Computed values

mBEEF gives a S-for-O substitution (S_O) (next to 2 Sc and 1 W) in Sc₂WBiO₈ (Cmmm) (on 1 of 16 sublattice sites) a density of states within about 0.4 eV of the Fermi level of 0.236 states/eV per atom.